DFT results

Calculations on SrYAgTe3 (Cmcm) with r2SCAN+rVV10 yield a conduction-band effective mass of 0.64 mₑ.
With hybrid DFT (HSE06), we obtain for La3Ga5SiO14 (P3) a theoretical E_g of 5.54 eV.
With r2SCAN+rVV10, we obtain for YSnBi (Cmcm) an occupation n_4d per Y atom of 2.1, a band center ε_4d − E_F of occupied Y states of -2.29 eV, an occupation n_5s per Sn atom of 1.4, a band center ε_5s − E_F of occupied Sn states of -7.41 eV, an occupation n_5p per Sn atom of 2.8 and a band center ε_5p − E_F of occupied Sn states of -2.62 eV.
With DFT (r2SCAN), we obtain for the (110) facet of orthorhombic CaGaO(BO3) (Ccc2) (top layer Ca, then O and B) a surface energy of 0.71 J m-2.
Calculations on rhombohedral Li3TaSeS3 (R3m) with r2SCAN+rVV10 yield a mean atoms-in-molecules (AIM) basin volume for Li of 3.9 Å³, a mean atoms-in-molecules (AIM) basin volume for Ta of 15.0 Å³, a mean atoms-in-molecules (AIM) basin volume for Se of 48.9 Å³ and a mean atoms-in-molecules (AIM) basin volume for S of 42.0 Å³.
Calculations on C4H9NO3 (P212121) with r2SCAN+rVV10 yield an electric field gradient (EFG) V_zz at nitrogen nuclei of 2.45 ×10²¹ V/m², an asymmetry parameter of the electric field gradient at N of 0.32, a N quadrupolar coupling constant C_Q (absolute value) of 1.21 MHz and a highest pure quadrupole resonance frequency of nitrogen of 1.01 MHz.
Calculations on olivine-type Mn2GeSe4 (temp. 300 K) with DFT (r2SCAN) yield a cutoff frequency for 50% of the phonon heat transport in 100 nm grains of 43 cm-1 and a cutoff frequency for 90% of the phonon heat transport in 100 nm grains of 105 cm-1.
With DFT (r2SCAN), we obtain for Sc3CoPt (P-1) a Fermi-level DOS projected onto Sc 3d orbitals (per eV per Sc atom) of 0.64, a Fermi-level DOS projected onto Co 3d orbitals (per eV per Co atom) of 0.36 and a Fermi-level DOS projected onto Pt 5d orbitals (per eV per Pt atom) of 0.11.
Calculations on CuAu-I-type MnPt(001) on top of face-centered cubic Au(110), lattice match 2 with r2SCAN+rVV10 yield a work of separation W_sep of 3.36 J m-2, a minimum interfacial distance of 2.66 Å and a work function difference (MnPt minus Au) of -0.585 eV.
Calculations on monoclinic La4SiAsSe2 (P2/m) with r2SCAN+rVV10 yield a CIELAB lightness of 59, a CIELAB a* of 1, a CIE b* of -6 and a C* value in CIELAB color space of 6.
Calculations on Ag2ZrSn (P4/mmm) with DFT (r2SCAN) yield a R(450 nm) of 45 %, a R(550 nm) of 44 %, a R(633 nm) of 44 % and a R(650 nm) of 44 %.
Calculations on KSbO3/LaAl0.75Sc0.25O3 on NdGaO3(001) with a dielectric-dependent hybrid + SOC yield a barrier height for holes going from KSbO3 to LaAl0.75Sc0.25O3 of -0.602 eV, a theoretical energy gap of KSbO3 of 1.944 eV and a theoretical energy gap of LaAl0.75Sc0.25O3 of 5.977 eV.